ZnHfO3 (Pc)
functional: r2SCAN
unit-cell volume (Z = 16): 919.2 Å³

CdGa2SnAs4 (I-42m)
functional: r²SCAN+rVV10
unit-cell volume (16 atoms): 401.9 Å³
volume per atom: 25.12 Å³

MgYRh2Si2 (C2/m)
functional: PET-OMat-S (machine-learned potential)
unit-cell volume (Z = 2): 203.8 Å³

magnesium orthotitanate (P-3m1)
functional: LDA
unit-cell volume: 156.0 Å³
number of atoms in the cell: 14
volume per atom: 11.14 Å³